We ran r2SCAN+D3(BJ) on a two-dimensional crystal of kaolinite (H4Al2Si2O9) (1 layer) and found that its cleavage energy is 0.56 J/m².

We ran HSE06+D3 on a two-dimensional crystal of Ga2Mg2S2Se3 [#164] (2 layers) and found that its cleavage energy is 0.21 J/m².

We ran HSE06+D3 on a two-dimensional crystal of SbAsTe3 [#12] (2 layers) and found that its cleavage energy is 0.32 J/m².

When a two-dimensional crystal of VOF2 [#44] (2 layers) is calculated with MACE-MPA-0+D3(BJ) (machine-learned potential), the cleavage energy is 0.26 J/m².

When a two-dimensional crystal of Nb2Sn2PtS10 [#8] (2 layers) is calculated with rVV10, the cleavage energy is 0.40 J/m².

When a two-dimensional crystal of AlInS2Se [#36] (2 layers) is calculated with rev-vdW-DF2, the cleavage energy is 0.27 J/m².

We ran r2SCAN+D3(BJ) on a two-dimensional crystal of Pt3HfSe8 [#12] (1 layer) and found that its cleavage energy is 0.36 J/m².

When a two-dimensional crystal of HfSeTe [#8] (2 layers) is calculated with rVV10, the cleavage energy is 0.40 J/m².

When a two-dimensional crystal of Ga2TeSe [#156] (1 layer) is calculated with PET-OMat-S+D3(BJ) (machine-learned potential), the cleavage energy is 0.31 J/m².

We ran HSE06+D3 on a two-dimensional crystal of SnCu2Cl6 [#148] (1 layer) and found that its cleavage energy is 0.18 J/m².

We ran r2SCAN+D3(BJ) on a two-dimensional crystal of Zr2HfSe3Te3 [#8] (1 layer) and found that its cleavage energy is 0.34 J/m².

When a two-dimensional crystal of V3Te2 [#139] (1 layer) is calculated with r2SCAN+D3(BJ), the cleavage energy is 0.65 J/m².

We ran PET-OMat-S+D3(BJ) (machine-learned potential) on a two-dimensional crystal of MoWSSe3 [#11] (1 layer) and found that its cleavage energy is 0.54 J/m².

When a two-dimensional crystal of SrH2S2 [#164] (2 layers) is calculated with DFT-LDA, the cleavage energy is 0.33 J/m².

When a two-dimensional crystal of Nb2CSTe [#156] (2 layers) is calculated with rVV10, the cleavage energy is 0.62 J/m².

When a two-dimensional crystal of SnGeTe3 [#162] (2 layers) is calculated with BEEF-vdW, the cleavage energy is 0.21 J/m².

We ran DFT-LDA on a two-dimensional crystal of HgTeSe2 [#12] (2 layers) and found that its cleavage energy is 0.51 J/m².

We ran rVV10 on a sheet of Hf2SnS6 [P-31m] (2 layers) and found that its cleavage energy is 0.37 J/m².

We ran r2SCAN+D3(BJ) on a two-dimensional crystal of Al2MgSe4 [#166] (1 layer) and found that its cleavage energy is 0.26 J/m².

We ran r2SCAN+D3(BJ) on a two-dimensional crystal of GaBNP [#12] (1 layer) and found that its cleavage energy is 0.46 J/m².

We ran r2SCAN+D3(BJ) on a two-dimensional crystal of HfTeHI [#160] (1 layer) and found that its cleavage energy is 0.38 J/m².

We ran PET-MAD-S 1.6+D3(BJ) (machine-learned potential) on a two-dimensional crystal of SnHf2S4Se2 [#8] (2 layers) and found that its cleavage energy is 0.32 J/m².

We ran r2SCAN+rVV10 on a sheet of TiSn4S9Se [Cm] (2 layers) and found that its cleavage energy is 0.29 J/m².

When a two-dimensional crystal of SnGaTe [#166] (1 layer) is calculated with r2SCAN+D3(BJ), the cleavage energy is 0.24 J/m².

We ran r2SCAN+D3(BJ) on a two-dimensional crystal of 1T-NbTe2 (1 layer) and found that its cleavage energy is 0.48 J/m².

We ran HSE06+D3 on a two-dimensional crystal of BSe [#42] (3 layers) and found that its cleavage energy is 0.22 J/m².

When a two-dimensional crystal of BiSbTe3 [#31] (1 layer) is calculated with HSE06+D3, the cleavage energy is 0.24 J/m².

We ran rev-vdW-DF2 on a two-dimensional crystal of SnBr2 [#164] (4 layers) and found that its cleavage energy is 0.19 J/m².

When a two-dimensional crystal of Ga2SeS [#160] (2 layers) is calculated with r2SCAN+D3(BJ), the cleavage energy is 0.27 J/m².